Simulation summary

NH4VO2(SO4)·3H2O (P21, No. 4) / r2SCAN+rVV10 / C44: 13.1 GPa / C55: 21.2 GPa / C66: 23.5 GPa / C15: -5.4 GPa / C25: -1.4 GPa / C35: 5.6 GPa